{"compound": "tetradymite-type Sb2Te2Se", "space_group": "R-3m", "method": "r2SCAN+rVV10", "root-mean-square displacement of antimony along the c axis at 298 K [Å]": 0.152, "rms vibrational amplitude of antimony in a direction perpendicular to c at 298 K [Å]": 0.111, "root-mean-square displacement of tellurium along the c axis at 298 K [Å]": 0.134, "rms vibrational amplitude of tellurium in a direction perpendicular to c at 298 K [Å]": 0.105, "root-mean-square displacement of selenium along the c axis at 298 K [Å]": 0.118, "rms vibrational amplitude of selenium in a direction perpendicular to c at 298 K [Å]": 0.103}
{"compound": "BiCuOSe", "space_group": "P4/nmm", "method": "r2SCAN meta-GGA", "root-mean-square displacement of bismuth along the c axis at 298 K [Å]": 0.100, "rms vibrational amplitude of bismuth in a direction perpendicular to c at 298 K [Å]": 0.100, "root-mean-square displacement of copper along the c axis at 298 K [Å]": 0.133, "rms vibrational amplitude of copper in a direction perpendicular to c at 298 K [Å]": 0.150, "root-mean-square displacement of oxygen along the c axis at 298 K [Å]": 0.100, "rms vibrational amplitude of oxygen in a direction perpendicular to c at 298 K [Å]": 0.087}
{"compound": "olivine-type CaMnGeO4", "method": "r2SCAN+U", "RMS atomic displacement (Ge, a axis, 298 K) [Å]": 0.078, "√⟨u_b²⟩ of Ge at 298 K [Å]": 0.074, "root-mean-square displacement of germanium along the c axis at 298 K [Å]": 0.062, "RMS atomic displacement (O, a axis, 298 K) [Å]": 0.092, "√⟨u_b²⟩ of O at 298 K [Å]": 0.088, "root-mean-square displacement of oxygen along the c axis at 298 K [Å]": 0.081}
{"compound": "Sr3RuO6", "space_group": "R-3", "method": "r2SCAN meta-GGA", "root-mean-square displacement of strontium along the c axis at 298 K [Å]": 0.097, "rms vibrational amplitude of strontium in a direction perpendicular to c at 298 K [Å]": 0.082, "root-mean-square displacement of ruthenium along the c axis at 298 K [Å]": 0.076, "rms vibrational amplitude of ruthenium in a direction perpendicular to c at 298 K [Å]": 0.066, "root-mean-square displacement of oxygen along the c axis at 298 K [Å]": 0.101, "rms vibrational amplitude of oxygen in a direction perpendicular to c at 298 K [Å]": 0.091}